DFT results

1. Ba2CrO6W in I4/mmm, T = 600 K: r2SCAN+U 3rd-order/2nd-order force ratio in percent for thermal displacements with classical statistics 23, 100 × τ_4ph⁻¹/τ_total⁻¹ for heat-carrying modes 18, off-diagonal contribution to lattice thermal conductivity in percent 17